Computed values

radium cerium manganese oxide (RaCe₂Mn₂O₇) in I4/mmm, #139
functional: r2SCAN+U
sizes of spin moments (with spin-orbit coupling, Ce): 0.79 μB
sizes of spin moments (with spin-orbit coupling, Mn): 3.61 μB
net spin moment (with spin-orbit coupling): 9.98 μB per formula unit

americium palladium hydride (AmPdH₃) in Pm3̄m, #221
functional: r2SCAN meta-GGA
sizes of spin moments (with spin-orbit coupling, Am): 6.08 μB
net spin moment (with spin-orbit coupling): 6.93 μB per formula unit

CdCrPuO6 in P-31c
functional: r2SCAN meta-GGA
sizes of spin moments (with spin-orbit coupling, Cr): 2.12 μB
sizes of spin moments (with spin-orbit coupling, Pu): 1.49 μB
net spin moment (with spin-orbit coupling): 3.91 μB per formula unit

Cs3TlFe2Cl8 in C2
functional: r2SCAN+U+rVV10
sizes of spin moments (with spin-orbit coupling, Fe): 3.48 μB

Y6CrBi2 in P-62m
functional: r2SCAN+rVV10
sizes of spin moments (with spin-orbit coupling, Cr): 3.61 μB
net spin moment (with spin-orbit coupling): 0.81 μB per formula unit

lithium uranium neptunium sulfide (Li₃UNp₃S₈) in R3̄m, #166
functional: r2SCAN meta-GGA
sizes of spin moments (with spin-orbit coupling, U): 1.94 μB
sizes of spin moments (with spin-orbit coupling, Np): 3.45 μB
net spin moment (with spin-orbit coupling): 13.49 μB per formula unit

KPbCu2Br6 in P1
functional: r2SCAN+rVV10
sizes of spin moments (with spin-orbit coupling, Cu): 0.31 μB
net spin moment (with spin-orbit coupling): 1.00 μB per formula unit

CePtAl₂ intermetallic in Cmcm, #63
functional: r2SCAN meta-GGA
sizes of spin moments (with spin-orbit coupling, Ce): 0.98 μB